Computed values

Formula & Symmetry & Theory & Result \\
\hline
CuMgGe3N5 & P21/c & r2SCAN & cell volume (40 atoms) 480.4 Å³; volume per atom 12.01 Å³ \\
Pd$_3$Ni$_2$ & C2/c & r2SCAN & cell volume 269.1 Å³; number of atoms in the cell 20 \\
WSi$_3$O$_8$ & Immm & r2SCAN+D3(BJ)-ATM & cell volume 207.7 Å³; number of atoms in the cell 24 \\
BaTiP$_2$O$_8$ & P$\bar{3}$ & PBEsol & cell volume (Z = 1) 161.1 Å³ \\